DFT results

According to DFT (PBEsol), a neutral Ti-on-Mo antisite in Ti3MoC4 in R-3m (32-atom cell) has a near-Fermi-level density of states (DOS, window half-width ≈ 0.4 eV) of 0.270 states/eV per atom.
At the HSEsol level, As1 Bi2 La1 Te1 Y3 in C2/m, monoclinic shows a near-Fermi-level density of states (DOS, window half-width ≈ 0.4 eV) of 0.278 states/eV per atom.